Computed values

| Formula | Space group | Theory | Result |
|---|---|---|---|
| Eu2NiGa3 | #194 | PBE+U | cell volume V 248.8 Å³; number of formula units Z 2 |
| Hf4Rh3Zn | #139 | SevenNet-l3i5 (machine-learned potential) | volume of the unit cell (16 atoms) 284.9 Å³; volume per atom 17.81 Å³ |
| Cu8GaAl7O16 | #166 | B3LYP | volume of the unit cell (hexagonal axes, 96 atoms) 993.6 Å³ |
| zincblende indium antimonide | - | CHGNet 0.3.0+D3(BJ) (machine-learned potential) | unit cell volume 282.1 Å³; number of atoms in the cell 8; volume per atom 35.26 Å³ |
| Na2Hg(CO3)2 | #148 | HSE06 | cell volume (hexagonal axes) 398.0 Å³; number of atoms in the cell 33; volume per atom 12.06 Å³ |
| LaPtZn | #187 | OFR2 | volume of the unit cell (3 atoms) 65.56 Å³ |
| ScMo5 | #123 | r2SCAN-L | unit-cell volume (Z = 1) 99.57 Å³ |
| GaVWO7 | #6 | PBE | unit cell volume 621.8 Å³; number of atoms in the cell 20; volume per atom 31.09 Å³ |